formula  symmetry  case  method  remark  result
RbBSe3  P21/c  Cl on Se's site, site 4e at 0.04 0.69 0.86  r2SCAN+rVV10 with HSE06 band edges  -  (0/-1) charge transition level above the VBM 1.35 eV; (0/-1) charge transition level below the CBM 1.15 eV
MgHgSe2  #156  Li_Hg center  r2SCAN+rVV10 with HSE06 band edges  further charges may be stable  (+1/-1) charge transition level above the VBM 0.11 eV; (+1/-1) charge transition level below the CBM 1.04 eV